Calculated properties

1. orthorhombic indium gallium zinc oxide (InGaZnO4) (No. 74): r2SCAN volume of the conventional unit cell 322.2 Å³, number of atoms in the cell 28, volume per atom 11.51 Å³
2. rhombohedral potassium lithium tantalum oxide (KLi6TaO6) (No. 166): r2SCAN volume of the conventional unit cell (hexagonal axes) 417.5 Å³, number of atoms in the cell 42, volume per atom 9.940 Å³
3. monoclinic barium strontium niobium fluoride (BaSr2Nb6F20) (No. 15): r2SCAN volume of the conventional unit cell 1912 Å³, number of formula units Z 4
4. TiRh6Al5 (Cmmm): r2SCAN volume of the conventional unit cell (Z = 2) 323.7 Å³, volume per atom 13.49 Å³
5. CoHfSnO6 (Pna21): r²SCAN+U+rVV10 volume of the conventional unit cell 385.6 Å³, number of atoms in the cell 36
6. monoclinic Ca2O5I (No. 5): PBEsol volume of the conventional unit cell 251.8 Å³, number of atoms in the cell 16
7. trigonal rhenium boride (ReB3) (No. 164): r2SCAN volume of the conventional unit cell 67.20 Å³, number of atoms in the cell 8
8. wurtzite InP: GFN1-xTB (tight binding) volume of the conventional unit cell 106.8 Å³, number of atoms in the cell 4
9. double perovskite TaAlSr2O6: HSEsol volume of the conventional unit cell 460.8 Å³, number of formula units Z 4
10. cubic magnesium zirconium arsenide (MgZr3As) (No. 221): PBEsol volume of the conventional unit cell 124.3 Å³, number of formula units Z 1
11. orthorhombic hafnium titanium carbide (HfTiC2) (No. 59): r2SCAN volume of the conventional unit cell 90.87 Å³, number of formula units Z 2, volume per atom 11.36 Å³
12. monoclinic VAu5 intermetallic (No. 12): r2SCAN volume of the conventional unit cell 206.5 Å³, number of atoms in the cell 12
13. orthorhombic calcium magnesium oxide (Ca3MgO4) (No. 65): rigid-ion Morse (force field) volume of the conventional unit cell 202.9 Å³, number of atoms in the cell 16
14. orthorhombic ScNi4In intermetallic (No. 65): BEEF-vdW volume of the conventional unit cell 179.6 Å³, number of formula units Z 2, volume per atom 14.97 Å³
15. tetragonal Cu2Ti2Si2AsP (No. 99): PBEsol volume of the conventional unit cell 109.8 Å³, number of formula units Z 1
16. cubic CaPb3 intermetallic (No. 221): r2SCAN volume of the conventional unit cell (Z = 1) 118.5 Å³, volume per atom 29.62 Å³
17. TiTaAl2 (I4/mmm): PBEsol volume of the conventional unit cell 128.1 Å³, number of formula units Z 2
18. Y7Ga2Te2 (Imm2): r2SCAN volume of the conventional unit cell (Z = 2) 616.0 Å³
19. trigonal YPd3In2 intermetallic (No. 164): r2SCAN volume of the conventional unit cell 223.9 Å³, number of atoms in the cell 12
20. rhombohedral lead zirconium tantalum oxide (Pb2ZrTaO6) (No. 160): PBEsol volume of the conventional unit cell (hexagonal axes) 412.6 Å³, number of formula units Z 3
21. LiTiIrSn (F-43m): r²SCAN+rVV10 volume of the conventional unit cell 245.0 Å³, number of formula units Z 4
22. cubic Ca8Cu intermetallic (No. 225): PBEsol volume of the conventional unit cell (Z = 4) 1357 Å³, volume per atom 37.70 Å³
23. CdZn7S6Te2 (P3m1): Stillinger-Weber (force field) volume of the conventional unit cell (16 atoms) 363.7 Å³
24. ilmenite KSbO3: SevenNet-0+D3(BJ) (machine-learned potential) volume of the conventional unit cell (hexagonal axes) 466.7 Å³, number of formula units Z 6